Within DFT-r2SCAN, spinel cadmium chromium selenide (space group Fd-3m) (at 300 kelvin) is found to have a median free path of the heat carriers of 150 nm, a median v_g (heat carriers) of 2.2 km/s and a median lifetime of heat-carrying phonons of 47 ps.
SrCa5Te6 (space group C2/m) (at 600 kelvin) was studied in r²SCAN+rVV10, where its median free path of the heat carriers equals 24 nm, its median v_g (heat carriers) equals 2.0 km/s and its median lifetime of heat-carrying phonons equals 11 ps.
Ba2Cu(PO4)2 (space group C2/m) (at 300 kelvin) was studied in DFT-r2SCAN, where its median free path of the heat carriers equals 19 nm, its median v_g (heat carriers) equals 2.5 km/s and its median lifetime of heat-carrying phonons equals 6.9 ps.
Within r²SCAN+U, FeScIrO6 (space group P-31c) (at 600 kelvin) is found to have a median free path of the heat carriers of 16 nm, a median v_g (heat carriers) of 3.2 km/s and a median lifetime of heat-carrying phonons of 4.6 ps.
Within r²SCAN+rVV10, tin selenide (SnSe) (space group P21/m) (at 300 kelvin) is found to have a median free path of the heat carriers of 6.7 nm, a median v_g (heat carriers) of 1.6 km/s and a median lifetime of heat-carrying phonons of 4.6 ps.
Within DFT-r2SCAN, Mg2BN2Br (space group C2/c) (at 600 kelvin) is found to have a median free path of the heat carriers of 3.2 nm, a median v_g (heat carriers) of 2.7 km/s and a median lifetime of heat-carrying phonons of 1.7 ps.
CuMnIn2Te4 (space group I-42m) (at 300 kelvin) was studied in r²SCAN+rVV10, where its median free path of the heat carriers equals 22 nm, its median v_g (heat carriers) equals 1.3 km/s and its median lifetime of heat-carrying phonons equals 18 ps.
SrGa2Se2S2 (space group Cccm) (at 600 kelvin) was studied in r²SCAN+rVV10, where its median free path of the heat carriers equals 15 nm, its median v_g (heat carriers) equals 2.1 km/s and its median lifetime of heat-carrying phonons equals 7.3 ps.
cesium hexatantalate (Cs8Ta6O19) (space group I4/m) (at 600 kelvin) was studied in DFT-r2SCAN, where its median free path of the heat carriers equals 3.3 nm, its median v_g (heat carriers) equals 1.3 km/s and its median lifetime of heat-carrying phonons equals 2.9 ps.
Within DFT-r2SCAN, Y2VO4(AsO4) (space group I-4m2) (at 300 kelvin) is found to have a median free path of the heat carriers of 33 nm, a median v_g (heat carriers) of 3.5 km/s and a median lifetime of heat-carrying phonons of 9.3 ps.
Within DFT-r2SCAN, Ge2O3F2 (space group P-1) (at 300 K) is found to have a median free path of the heat carriers of 31 nm, a median v_g (heat carriers) of 3.8 km/s and a median lifetime of heat-carrying phonons of 7.3 ps.
Y2ZnS4 thiospinel (at 600 kelvin) was studied in DFT-r2SCAN, where its median free path of the heat carriers equals 61 nm, its median v_g (heat carriers) equals 2.7 km/s and its median lifetime of heat-carrying phonons equals 21 ps.
Sr6Te5Se (space group C2/m) (at 300 kelvin) was studied in r²SCAN+rVV10, where its median free path of the heat carriers equals 32 nm, its median v_g (heat carriers) equals 1.8 km/s and its median lifetime of heat-carrying phonons equals 17 ps.
Within DFT-r2SCAN, ScCoAl5 (space group P4/mmm) (at 300 kelvin) is found to have a median free path of the heat carriers of 30 nm, a median v_g (heat carriers) of 4.2 km/s and a median lifetime of heat-carrying phonons of 7.1 ps.
Within r²SCAN+U, bismuth chromite (BiCrO3) (space group C2/c) (at 300 kelvin) is found to have a median free path of the heat carriers of 38 nm, a median v_g (heat carriers) of 2.5 km/s and a median lifetime of heat-carrying phonons of 16 ps.
Within r²SCAN+U, MoSiP3O11 (space group R-3c) (at 300 kelvin) is found to have a median free path of the heat carriers of 65 nm, a median v_g (heat carriers) of 3.1 km/s and a median lifetime of heat-carrying phonons of 21 ps.